DFT results

r2SCAN predicts that Hf5ScZn6 (space group Immm) has an E above hull of 22 meV atom⁻¹, an energy of cohesion of 3.98 eV/atom, a N(EF) of 0.53 per eV per atom, an unrenormalised electronic heat capacity coefficient of 15.0 mJ/(mol K²), a D_calc of 10.38 g cm⁻³ and a DFT+SOC formation energy of -0.254 eV/atom. r2SCAN gives Mg2ZnGa9 (space group P4/mmm) an E above hull of 100 meV atom⁻¹, an energy of cohesion of 2.52 eV/atom, a N(EF) of 0.31 per eV per atom, an unrenormalised electronic heat capacity coefficient of 8.6 mJ/(mol K²) and a D_calc of 5.86 g cm⁻³. r2SCAN predicts that Mg2Ni2Sn (space group Immm) has an E above hull of 53 meV atom⁻¹, an energy of cohesion of 3.38 eV/atom, a N(EF) of 0.42 per eV per atom, an unrenormalised electronic heat capacity coefficient of 5.00 mJ/(mol K²), a D_calc of 5.72 g cm⁻³ and a DFT+SOC formation energy of -0.184 eV/atom. r2SCAN predicts that Al6CrGa12 (space group P-1) has an E above hull of 119 meV atom⁻¹, an energy of cohesion of 3.03 eV/atom, a N(EF) of 0.35 per eV per atom, an unrenormalised electronic heat capacity coefficient of 15.8 mJ/(mol K²) and a D_calc of 5.13 g cm⁻³. r2SCAN gives AlCuLa (space group Pnma) an E above hull of 1 meV atom⁻¹, an energy of cohesion of 4.19 eV/atom, a N(EF) of 0.62 per eV per atom, an unrenormalised electronic heat capacity coefficient of 4.41 mJ/(mol K²) and a D_calc of 6.05 g cm⁻³. r2SCAN gives Au3Sc4Zn (space group R-3m) an E above hull of 2 meV atom⁻¹, an energy of cohesion of 4.24 eV/atom, a N(EF) of 0.64 per eV per atom, an unrenormalised electronic heat capacity coefficient of 12.08 mJ/(mol K²), a D_calc of 9.03 g cm⁻³ and a DFT+SOC formation energy of -0.782 eV/atom. r2SCAN predicts that CrMn2Se6Tl3 (space group C2/m) has an E above hull of 12 meV atom⁻¹, an energy of cohesion of 3.30 eV/atom, a N(EF) of 0.37 per eV per atom, an unrenormalised electronic heat capacity coefficient of 10.4 mJ/(mol K²), a D_calc of 7.27 g cm⁻³ and a DFT+SOC formation energy of -0.653 eV/atom. r2SCAN predicts that ScZrGe (space group P-62m) has an E above hull of 51 meV atom⁻¹, an energy of cohesion of 5.29 eV/atom, a N(EF) of 0.71 per eV per atom, an unrenormalised electronic heat capacity coefficient of 5.04 mJ/(mol K²) and a D_calc of 5.73 g cm⁻³. r2SCAN predicts that V5Mo4Mn (space group P4/mmm) has an E above hull of 22 meV atom⁻¹, an energy of cohesion of 5.04 eV/atom, a N(EF) of 0.62 per eV per atom, an unrenormalised electronic heat capacity coefficient of 14.7 mJ/(mol K²) and a D_calc of 8.14 g cm⁻³. r2SCAN gives ScPtIn5 (space group P4/mmm) an E above hull of 29 meV atom⁻¹, an energy of cohesion of 3.56 eV/atom, a N(EF) of 0.40 per eV per atom, an unrenormalised electronic heat capacity coefficient of 6.51 mJ/(mol K²), a D_calc of 8.64 g cm⁻³ and a DFT+SOC formation energy of -0.453 eV/atom. r2SCAN predicts that AlMo5 (space group C2/m) has an E above hull of 89 meV atom⁻¹, an energy of cohesion of 5.37 eV/atom, a N(EF) of 0.53 per eV per atom, an unrenormalised electronic heat capacity coefficient of 7.44 mJ/(mol K²) and a D_calc of 9.07 g cm⁻³. r2SCAN predicts that Cu2RhY8 (space group C2/m) has an E above hull of 42 meV atom⁻¹, an energy of cohesion of 4.43 eV/atom, a N(EF) of 0.69 per eV per atom, an unrenormalised electronic heat capacity coefficient of 17.8 mJ/(mol K²) and a D_calc of 5.49 g cm⁻³. r2SCAN gives GePt5Sn (space group P4/mmm) an E above hull of 0.0 meV atom⁻¹, an energy of cohesion of 5.50 eV/atom, a N(EF) of 0.12 per eV per atom, an unrenormalised electronic heat capacity coefficient of 2.03 mJ/(mol K²), a D_calc of 16.91 g cm⁻³ and a DFT+SOC formation energy of -0.373 eV/atom. r2SCAN predicts that Cu2MoPd9 (space group P4/mmm) has an E above hull of 44 meV atom⁻¹, an energy of cohesion of 4.25 eV/atom, a N(EF) of 0.93 per eV per atom, an unrenormalised electronic heat capacity coefficient of 26.3 mJ/(mol K²) and a D_calc of 11.34 g cm⁻³. r2SCAN predicts that YNiZn2 (space group Cmcm) has an E above hull of 4 meV atom⁻¹, an energy of cohesion of 3.35 eV/atom, a N(EF) of 0.49 per eV per atom, an unrenormalised electronic heat capacity coefficient of 4.64 mJ/(mol K²) and a D_calc of 6.90 g cm⁻³. r2SCAN predicts that HfZrPd2Cu2Ga2 (space group P-4m2) has an E above hull of 65 meV atom⁻¹, an energy of cohesion of 4.75 eV/atom, a N(EF) of 0.33 per eV per atom, an unrenormalised electronic heat capacity coefficient of 6.32 mJ/(mol K²), a D_calc of 10 g cm⁻³ and a DFT+SOC formation energy of -0.532 eV/atom. r2SCAN gives C2Hf3In2V (space group P3m1) an E above hull of 45 meV atom⁻¹, an energy of cohesion of 6.16 eV/atom, a N(EF) of 0.33 per eV per atom, an unrenormalised electronic heat capacity coefficient of 6.24 mJ/(mol K²), a D_calc of 10.47 g cm⁻³ and a DFT+SOC formation energy of -0.687 eV/atom. r2SCAN+rVV10 gives Co3IrSe8 (space group C2/m) an E above hull of 75 meV atom⁻¹, an energy of cohesion of 3.98 eV/atom, a N(EF) of 0.65 per eV per atom, an unrenormalised electronic heat capacity coefficient of 18.4 mJ/(mol K²), a D_calc of 7.57 g cm⁻³ and a DFT+SOC formation energy of -0.305 eV/atom. r2SCAN+rVV10 predicts that BiPRb2Sn2 (space group P3m1) has an E above hull of 47 meV atom⁻¹, an energy of cohesion of 2.80 eV/atom, a N(EF) of 0.03 per eV per atom, an unrenormalised electronic heat capacity coefficient of 0.48 mJ/(mol K²), a D_calc of 5.06 g cm⁻³ and a DFT+SOC formation energy of -0.344 eV/atom. r2SCAN gives As4Ni2Pd2Ti3 (space group Pm) an E above hull of 0.0 meV atom⁻¹, an energy of cohesion of 4.67 eV/atom, a N(EF) of 0.19 per eV per atom, an unrenormalised electronic heat capacity coefficient of 5.0 mJ/(mol K²) and a D_calc of 7.48 g cm⁻³. r2SCAN gives Ir2RuTi (space group P4/mmm) an E above hull of 53 meV atom⁻¹, an energy of cohesion of 6.92 eV/atom, a N(EF) of 1.01 per eV per atom, an unrenormalised electronic heat capacity coefficient of 9.52 mJ/(mol K²), a D_calc of 15.61 g cm⁻³ and a DFT+SOC formation energy of -0.612 eV/atom. r2SCAN predicts that CeGe2Rh2 (space group I4/mmm) has an E above hull of 0.0 meV atom⁻¹, an energy of cohesion of 5.45 eV/atom, a N(EF) of 0.76 per eV per atom, an unrenormalised electronic heat capacity coefficient of 8.95 mJ/(mol K²) and a D_calc of 8.96 g cm⁻³. r2SCAN predicts that Ir5Ni2Rh2 (space group C2/m) has an E above hull of 51 meV atom⁻¹, an energy of cohesion of 6.17 eV/atom, a N(EF) of 1.05 per eV per atom, an unrenormalised electronic heat capacity coefficient of 22.32 mJ/(mol K²), a D_calc of 17.65 g cm⁻³ and a DFT+SOC formation energy of 0.014 eV/atom. r2SCAN gives LaPd3Y (space group Cmcm) an E above hull of 54 meV atom⁻¹, an energy of cohesion of 4.92 eV/atom, a N(EF) of 0.56 per eV per atom, an unrenormalised electronic heat capacity coefficient of 6.60 mJ/(mol K²) and a D_calc of 8.05 g cm⁻³. r2SCAN gives Ca2Ga2Pt (space group C2/m) an E above hull of 39 meV atom⁻¹, an energy of cohesion of 3.90 eV/atom, a N(EF) of 0.52 per eV per atom, an unrenormalised electronic heat capacity coefficient of 6.10 mJ/(mol K²), a D_calc of 6.09 g cm⁻³ and a DFT+SOC formation energy of -0.787 eV/atom. r2SCAN predicts that Sc3Ge4 (space group Cmcm) has an E above hull of 26 meV atom⁻¹, an energy of cohesion of 4.68 eV/atom, a N(EF) of 0.30 per eV per atom, an unrenormalised electronic heat capacity coefficient of 4.90 mJ/(mol K²) and a D_calc of 5.32 g cm⁻³. r2SCAN predicts that AuBaGe2 (space group Cmcm) has an E above hull of 9 meV atom⁻¹, an energy of cohesion of 3.89 eV/atom, a N(EF) of 0.26 per eV per atom, an unrenormalised electronic heat capacity coefficient of 2.40 mJ/(mol K²), a D_calc of 7.56 g cm⁻³ and a DFT+SOC formation energy of -0.592 eV/atom. r2SCAN+rVV10 predicts that Br12NSc7 (space group R-3) has an E above hull of 0.0 meV atom⁻¹, an energy of cohesion of 4.44 eV/atom, a N(EF) of 0.15 per eV per atom, an unrenormalised electronic heat capacity coefficient of 7.2 mJ/(mol K²) and a D_calc of 4.40 g cm⁻³. r2SCAN gives AuCa3Pd8 (space group R3m) an E above hull of 20 meV atom⁻¹, an energy of cohesion of 4.12 eV/atom, a N(EF) of 0.59 per eV per atom, an unrenormalised electronic heat capacity coefficient of 16.8 mJ/(mol K²), a D_calc of 8.90 g cm⁻³ and a DFT+SOC formation energy of -0.571 eV/atom. r2SCAN gives CuInMnNi (space group F-43m) an E above hull of 55 meV atom⁻¹, an energy of cohesion of 3.67 eV/atom, a N(EF) of 0.43 per eV per atom, an unrenormalised electronic heat capacity coefficient of 4.04 mJ/(mol K²) and a D_calc of 8.57 g cm⁻³. r2SCAN predicts that Al3Pa2Zn (space group P63/mmc) has an E above hull of 0.0 meV atom⁻¹, an energy of cohesion of 4.47 eV/atom, a N(EF) of 0.82 per eV per atom, an unrenormalised electronic heat capacity coefficient of 11.64 mJ/(mol K²), a D_calc of 8.72 g cm⁻³ and a DFT+SOC formation energy of -0.304 eV/atom. r2SCAN gives CeGeO (space group I4/mmm) an E above hull of 73 meV atom⁻¹, an energy of cohesion of 5.79 eV/atom, a N(EF) of 0.27 per eV per atom, an unrenormalised electronic heat capacity coefficient of 1.89 mJ/(mol K²) and a D_calc of 6.48 g cm⁻³.